Calculated properties

Calculations on Ce2Hf2O5S2 (I4/mmm) with r2SCAN yield a m*_DOS (electrons) of 0.90 m₀, an effective conduction band density of states (300 K) of 2.1e+19 per cm³, a separation between the lowest conduction band and the next one of the same spin of 0.20 eV, an energy distance to the bottom of the conduction band of opposite spin of 0.17 eV, an effective mass of a hole (m*h) of 4.4 m₀ and a m*_DOS,h of 2.9 m₀. With PBEsol, we obtain for PtTiGeSi (#31) a density of states within about 0.2 eV of the Fermi energy of 0.401 states/eV per atom. Calculations on Ni2PbF9 (#5) with r²SCAN+U yield a m*_DOS (electrons) of 5.4 m₀, an effective conduction band density of states (300 K) of 3.1e+20 per cm³, a separation between the lowest conduction band and the next one of the same spin of 0.10 eV, an effective mass of a hole (m*h) of 15 m₀, a m*_DOS,h of 8.2 m₀ and a valence band effective density of states Nv at 300 K of 5.9e+20 per cm³. With r²SCAN with spin–orbit coupling, we obtain for La2O2S (lanthanum oxysulphide) (#194) a SOC-induced valence-band spin splitting of 0.00 meV, an α (VB spin splitting) of 0.00 eV Å, a spin splitting of the conduction band of 0.00 meV and a coefficient α of the linear-in-k spin splitting in the conduction band of 0.00 eV Å. With r2SCAN, we obtain for ScTaO4 (scandium orthotantalate) (#13) (constrained to the ScBiO4 lattice) a lowest q = 0 optical phonon frequency ν_opt (minus sign if imaginary) of 93.63 cm-1, a one-third of the trace of the high-frequency dielectric tensor of 4.687 and a n_avg (long-wavelength limit, mean over directions) of 2.165. With GW (G0W0@r²SCAN), we obtain for GaAlSb2 (R3m) a calculated band-gap energy of 1.19 eV. With r2SCAN, we obtain for SrBi2Ta2O9 (SBT) (#41) an E above hull of 5 meV/atom, a cohesive energy (E_coh) of 6.01 eV per atom, a calculated density of 8.61 g/cm3 and a heat of formation with spin-orbit effects included of -2.528 eV per atom. When SrBi2Ta2O9 (Cmc21) is measured, the density is 8.801 g/cm³ (from XRD lattice parameters). Calculations on Cu2AgIr (#123) with PBEsol yield a Debye characteristic temperature from elastic data of 306.5 K. Calculations on N at the Se position in Mg3Se2S (#9) (position 4a, x/a = 0.38, y/b = 0.25, z/c = 0.63) with r²SCAN+rVV10 with HSE06 band edges yield a zero-phonon line for electron capture in charge state 0 of 2.93 eV, a dFC (electron capture, initial charge state 0) of 0.65 eV, an average phonon energy ⟨ħω⟩ for electron trapping at a defect of charge 0 of 40 meV, a lower bound on the Huang–Rhys factor S for electron capture in charge state 0 of 16.2, a classical NMP barrier (e⁻ capture, initial charge state 0) of 2.00 eV and a luminescence peak if a centre of charge 0 captures an electron radiatively of 2.28 eV. With r²SCAN shifted to the HSE06 gap, we obtain for Y6CmO12 (#148) a n(0) of 2.21, an electronic part of the relative permittivity (εel) of 4.89, a n at 589 nm of 2.49, a double refraction at long wavelengths of 0.072, a birefringence Δn at 589 nm of 0.064 and a direct optical absorption onset E_onset at 1 μm⁻¹ of 1.95 eV. With r²SCAN+rVV10, we obtain for MoVTiSe5 (#147) (remark: the magnetic order is undecided) a total magnetic moment per atom of 0.00 μB per atom. With r²SCAN+U shifted to the HSE06 gap, we obtain for Ni2BiSmO6 (#146) (remark: 4f levels left out) a calculated optical absorption onset relative to Eg of 0.37 eV, a direct optical absorption onset E_onset at 10 μm⁻¹ of 2.87 eV, an α_direct at λ = 589 nm of 0.00 per μm and an ideal PCE at 0.5 μm absorber thickness (direct transitions only) of 13.0 %. With r2SCAN, we obtain for Ca2SiS4 (Pnma) an orientationally averaged static dielectric constant ε(0) of 7.8, a mean polar phonon frequency of 40 meV and a mean phonon energy of 30 meV. With r²SCAN+rVV10, we obtain for AgBr5 (#11) an E above hull of 126 meV/atom, a cohesive energy (E_coh) of 1.79 eV per atom and a calculated density of 4.11 g/cm3. Calculations on NaBeNi4Al6O18 (P21/m) with r2SCAN yield a modulus of rigidity (G) of 123 GPa and an elastic modulus of 305 GPa. Calculations on Lu2O3 (lutetium(III) oxide) (#167) with r2SCAN yield a percent change in lattice parameter a per 1% change in volume of 0.25 and a percentage lattice strain Δc/c at 1% volume dilatation of 0.51.